kappa-Ga2O3 in Pna21 by HSE06 => net magnetic moment 0.00 μB/formula unit
hexagonal Ti₂N₂Se in P6₃/mmc by r2SCAN => total magnetic moment per formula unit 0.00 μ_B
hexagonal Mn₃As in P6₃22 by PBEsol (remark: not the ground state) => total magnetic moment per formula unit 5.77 μB
ThBC in I41/amd by r2SCAN => net magnetic moment 0.00 μB per formula unit
tetragonal BiPO₄ in P4/nbm by r2SCAN => magnetic moment 0.00 μB/formula unit
monoclinic LaCo₃NiB₄ in P2 by PBE => net moment per formula unit 0.00 μB
trigonal Rh₁₁VO₁₈ in P3 by r²SCAN+U (remark: the magnetic order is undecided) => magnetic moment 2.00 μB per formula unit
triclinic CoAu₇As₁₆ in P1 by r2SCAN => total spin moment per formula unit 0.00 μB
cubic Li₂CaIn in Fm-3m by r²SCAN+rVV10 => net magnetic moment 0.00 μB/formula unit
triclinic BiInWSe₅ in P1 by r²SCAN+rVV10 => magnetic moment 0.00 μB per formula unit
trigonal VPt₂Se₅Te in P3m1 by r²SCAN+rVV10 (remark: another spin order may be lower) => magnetic moment 1.3 μB/formula unit
monoclinic NiMn₇O₁₂ in C2/c by r²SCAN+U => net magnetic moment 25.0 μB per formula unit
triclinic KSi₃AsS₅ in P1 by r²SCAN+rVV10 => magnetic moment per formula unit 0.00 μB
orthorhombic Fe₃Co₂Ni in Cmmm by RPBE (remark: another spin order may be lower) => magnetic moment per formula unit 12.58 μB
FeCl2 in P21 by HISS (remark: not the ground state) => net magnetic moment 0.00 μB per formula unit
PbUO4 in R-3m by r2SCAN => total magnetic moment 0.00 μB per formula unit